Task: estimate the r²SCAN+rVV10 result for BeCrO4 [I-4].
Answer: cell volume 163.0 Å³ and number of atoms in the cell 12

Task: estimate the PET-OMAD-S (machine-learned potential) result for ScZrTiNbC$_4$ [Imma].
Answer: cell volume 364.7 Å³, number of formula units Z 4 and volume per atom 11.40 Å³

Q: What does r2SCAN give for Na$_2$IrN [Cmcm]?
A: The volume of the unit cell (Z = 8) is 547.5 Å³.

Task: estimate the LDA result for CdPbPAs [I2$_1$2$_1$2$_1$].
Answer: unit cell volume (16 atoms) 433.7 Å³ and volume per atom 27.10 Å³

Task: estimate the TM result for Ga$_2$AlIn$_2$Sb$_5$ [R3m] (remark: doubtful: the cell isn't fully relaxed).
Answer: conventional cell volume (hexagonal axes, 30 atoms) 923.9 Å³

Q: What does r2SCAN give for NbPtSi [Pnma]?
A: The unit cell volume is 182.3 Å³, the number of atoms in the cell is 12 and the volume per atom is 15.19 Å³.

Q: What does SevenNet-0 (machine-learned potential) give for RuCu$_2$Al [F$\bar{4}$3m]?
A: The conventional cell volume (Z = 4) is 205.4 Å³ and the volume per atom is 12.84 Å³.

Task: estimate the r2SCAN result for SrMgGa$_3$ [I$\bar{4}$m2].
Answer: unit cell volume (Z = 2) 219.7 Å³

Q: What does PBEsol give for Cs2PbO3 [Cmcm]?
A: The cell volume is 529.6 Å³ and the number of formula units Z is 4.

Q: What does r2SCAN give for pyrochlore Er$_2$Mn$_2$O$_7$?
A: The volume of the unit cell is 950.4 Å³, the number of formula units Z is 8 and the volume per atom is 10.80 Å³.

Task: estimate the r2SCAN result for Ag$_2$CdGeS$_4$ [Pc].
Answer: unit cell volume (16 atoms) 369.0 Å³

Q: What does WC give for Pb$_3$Zr$_2$HfO$_9$ [Pm]?
A: The volume of the unit cell (Z = 1) is 215.6 Å³ and the volume per atom is 14.37 Å³.

Task: estimate the r²SCAN+U result for K$_2$V$_3$O$_8$ [P$\bar{1}$].
Answer: volume of the conventional unit cell 205.7 Å³ and number of atoms in the cell 13

Q: What does r²SCAN+rVV10 give for Ba$_2$ZnS$_3$ [Pnma]?
A: The cell volume V (24 atoms) is 634.3 Å³.

Q: What does PBEsol give for BiAlTe$_3$ [P2$_1$/m]?
A: The volume of the unit cell (Z = 2) is 362.1 Å³ and the volume per atom is 36.21 Å³.

Task: estimate the PBE result for Pb3CdSe4 [R-3m].
Answer: unit cell volume (hexagonal axes, 24 atoms) 679.8 Å³ and volume per atom 28.33 Å³

Q: What does optB88-vdW give for TaPd$_2$Cu [I4/mmm]?
A: The conventional cell volume is 118.8 Å³ and the number of atoms in the cell is 8.

Task: estimate the r2SCAN result for Li2AgIn [F-43m].
Answer: unit cell volume (16 atoms) 279.0 Å³ and volume per atom 17.44 Å³

Task: estimate the PBEsol result for Rb$_2$CuAuC$_4$ [Pmmm].
Answer: conventional cell volume (Z = 1) 202.2 Å³

Q: What does rVV10 give for Pb2SSe [R3m]?
A: The cell volume V (hexagonal axes, 12 atoms) is 354.8 Å³.

Q: What does r²SCAN+rVV10 give for MgBe$_4$O$_5$ [I$\bar{4}$]?
A: The unit cell volume (Z = 2) is 153.4 Å³.

Task: estimate the r2SCAN result for TiVO$_4$ [I$\bar{4}$m2].
Answer: volume of the conventional unit cell (Z = 2) 133.1 Å³

Task: estimate the PBEsol result for K$_4$OBr$_2$ [I4/mmm].
Answer: unit cell volume (14 atoms) 429.2 Å³

Task: estimate the PET-OMat-S (machine-learned potential) result for CuRhAl2 [P4/mmm].
Answer: volume of the unit cell 53.73 Å³ and number of formula units Z 1

Task: estimate the r2SCAN result for Cu7GaAl6O14 [C2/m].
Answer: conventional cell volume 562.2 Å³, number of atoms in the cell 56 and volume per atom 10.04 Å³

Task: estimate the optB88-vdW result for Ba3Mg2Cu2As4 [P-3m1].
Answer: unit cell volume (Z = 1) 287.0 Å³

Q: What does MS0 give for NaAlSiS$_4$ [I$\bar{4}$]?
A: The unit cell volume is 330.3 Å³, the number of formula units Z is 2 and the volume per atom is 23.59 Å³.

Task: estimate the r²SCAN+rVV10 result for AgNi$_8$CuSn$_2$ [P3m1].
Answer: unit cell volume 149.0 Å³ and number of formula units Z 1

Task: estimate the r2SCAN result for Cu2ZnSnS4 [Ama2].
Answer: volume of the unit cell (32 atoms) 639.4 Å³

Q: What does r2SCAN give for NiPt$_{15}$Si$_8$ [I$\bar{4}$m2]?
A: The unit cell volume is 732.5 Å³, the number of atoms in the cell is 48 and the volume per atom is 15.26 Å³.

Q: What does PBE give for Al$_3$Co [Pm$\bar{3}$m]?
A: The unit-cell volume (Z = 1) is 54.78 Å³ and the volume per atom is 13.70 Å³.

Task: estimate the HSE06 result for TiZnCd2 [No. 123].
Answer: unit cell volume (4 atoms) 72.87 Å³